PBEsol run on intermetallic Ru₂PtAl₃ (space group P4/mmm) finished: unit-cell volume = 80.70 Å³, number of formula units Z = 1
HSE06+D3(BJ) run on Sn₂SiSe₆ (space group R3̄) finished: cell volume V (hexagonal axes) = 623.3 Å³, number of formula units Z = 3, volume per atom = 23.08 Å³
r2SCAN+SOC run on tantalum tungsten vanadium carbide (TaWV₂C₄) (space group P3m1) finished: volume of the unit cell = 80.92 Å³, number of formula units Z = 1, volume per atom = 10.11 Å³
GFN1-xTB (tight binding) run on ordered Sn₀.₅Ge₀.₅ (space group I4̄m2) finished: unit cell volume = 80.08 Å³, number of atoms in the cell = 4, volume per atom = 20.02 Å³
SevenNet-l3i5 (machine-learned potential) run on intermetallic Fe₃Ni₂ (space group P4/mmm) finished: cell volume = 114.2 Å³, number of atoms in the cell = 10
PBEsol run on MgY₄P₄O (space group P4̄3m) finished: cell volume (Z = 1) = 209.5 Å³
r2SCAN run on In₃O₃(BO₃) (space group R3) finished: conventional cell volume (hexagonal axes) = 359.7 Å³, number of atoms in the cell = 30
r2SCAN run on magnesium aluminum zirconium nitride (MgAl₂ZrN₄) (space group R3̄m) finished: cell volume (hexagonal axes, 24 atoms) = 268.3 Å³
BEEF-vdW run on AlB2-type ZrB₂ (space group P6/mmm) finished: unit cell volume (3 atoms) = 30.84 Å³
optB86b-vdW run on frankdicksonite (BaF₂) finished: unit cell volume = 236.4 Å³, number of atoms in the cell = 12
r2SCAN run on Mn₅GeB₂ (space group I4/mcm) finished: unit cell volume = 344.6 Å³, number of formula units Z = 4, volume per atom = 10.77 Å³
revPBE run on intermetallic K₄AgAlSn₂ (space group C2/m) finished: unit cell volume (16 atoms) = 600.1 Å³, volume per atom = 37.51 Å³
SevenNet-0 (machine-learned potential) run on CsKTeSe (space group P3m1) finished: cell volume V = 182.9 Å³, number of atoms in the cell = 4
r2SCAN run on intermetallic Fe₂Ni (space group Cmcm) finished: unit cell volume = 138.8 Å³, number of atoms in the cell = 12
AM05 run on CaBi2O4 (space group Fd-3m) finished: unit cell volume = 975.0 Å³, number of atoms in the cell = 56
PBEsol run on Pb6Zn4Se2TeS7 (space group Pm) finished: conventional cell volume = 499.8 Å³, number of atoms in the cell = 20
OFR2 run on chalcopyrite AgAlS₂ finished: conventional cell volume (16 atoms) = 333.8 Å³, volume per atom = 20.86 Å³
r2SCAN run on intermetallic Ce₂Pt₂In (space group P4/mbm) finished: conventional cell volume = 229.1 Å³, number of formula units Z = 2
r2SCAN+rVV10 run on zirconium tin telluride (ZrSnTe) (space group P4/nmm) finished: conventional cell volume (Z = 2) = 145.5 Å³, volume per atom = 24.25 Å³
r2SCAN+rVV10 run on Heusler Cu2ZrAl (space group Fm-3m) finished: volume of the unit cell = 236.6 Å³, number of atoms in the cell = 16, volume per atom = 14.79 Å³
r2SCAN run on intermetallic YTi₄Co₅ (space group P4/mmm) finished: unit cell volume (Z = 1) = 143.9 Å³, volume per atom = 14.39 Å³
r2SCAN run on NiAs-type TiSe (space group P6₃/mmc) finished: unit cell volume (Z = 2) = 68.70 Å³
SevenNet-l3i5 (machine-learned potential) run on cuprite-type Ag₂O finished: volume of the conventional unit cell (6 atoms) = 113.6 Å³
PBE run on rock-salt TiC finished: unit cell volume (Z = 4) = 81.38 Å³
r2SCAN run on Ba2GaSn3 (space group Cm) finished: volume of the conventional unit cell = 407.8 Å³, number of formula units Z = 2, volume per atom = 33.98 Å³
r2SCAN+rVV10 run on Tl₃SeCl (space group Pnma) finished: unit cell volume (20 atoms) = 613.2 Å³
optB86b-vdW run on Ni₄GeSi (space group R3̄m) finished: volume of the unit cell (hexagonal axes) = 231.1 Å³, number of formula units Z = 3
r2SCAN+rVV10 run on La₂WO₅(O₂) (space group P2₁) finished: unit cell volume = 256.4 Å³, number of formula units Z = 2
r2SCAN+rVV10 run on ordered W₀.₅Mo₀.₅S₁.₅Se₀.₅ (space group P3m1) finished: cell volume V (6 atoms) = 112.0 Å³, volume per atom = 18.67 Å³
MACE-MPA-0 (machine-learned potential) run on InGaAsSb (space group P222₁) finished: unit cell volume = 238.6 Å³, number of formula units Z = 2, volume per atom = 29.83 Å³
r2SCAN+U run on CaLaGaTiO6 (space group Pc) finished: volume of the unit cell = 230.6 Å³, number of atoms in the cell = 20
optB86b-vdW run on Y3O3(OH)Se (space group R-3m) finished: unit cell volume (hexagonal axes, Z = 6) = 789.5 Å³, volume per atom = 14.62 Å³